We ran rigid-ion Morse (force field) on Sr2ZrSnO6 (Amm2) (remark: doubtful) and found that its unit cell volume (Z = 2) is 279.1 Å³.

When BiSbF (P-1) is calculated with r2SCAN+rVV10, the volume of the unit cell is 1645 Å³ and the number of formula units Z is 22.

When La11Ni4In9 (Cmmm) is calculated with DFT (r2SCAN), the cell volume V (48 atoms) is 1307 Å³.

We ran DFT (r2SCAN) on Fe2CrMn (Fm-3m) (remark: doubtful) and found that its unit cell volume is 196.2 Å³ and its number of formula units Z is 4.

When Sn3Pb3C4Ge2 (P3m1) is calculated with DFT (LDA), the unit-cell volume (Z = 1) is 249.2 Å³.

We ran vdW-DF-cx on Ca2MgS3 (Cc) and found that its unit cell volume is 674.9 Å³ and its number of formula units Z is 4.

We ran SevenNet-l3i5 (machine-learned potential) on TaGe2 (P6222) and found that its cell volume is 147.9 Å³ and its number of atoms in the cell is 9.

We ran DFT (r2SCAN) on VCoAl (Cmcm) and found that its cell volume is 144.8 Å³ and its number of formula units Z is 4.

We ran PET-OMAD-S (machine-learned potential) on CaZn3Se4 (Amm2) and found that its unit cell volume is 420.5 Å³, its number of formula units Z is 2 and its volume per atom is 26.28 Å³.

When Y5In2O2 (Imma) is calculated with DFT (r2SCAN), the unit cell volume is 852.1 Å³ and the number of atoms in the cell is 36.

When Ba2MnVO6 (Pmm2) is calculated with DFT-PBEsol, the cell volume V (Z = 1) is 120.7 Å³.

We ran GAM on SrRu2GeAs (I4mm) and found that its cell volume is 196.0 Å³ and its number of atoms in the cell is 10.